Calculated properties

Pt(110)/Sb2Te3 monolayer contact / r2SCAN+rVV10 with HSE06 band edges (remark: the sheet didn't stay whole; this method failed a lab check: a barrier's change between two contacts, against spectra) / electron barrier height: -0.0715 eV / hole barrier height: 0.805 eV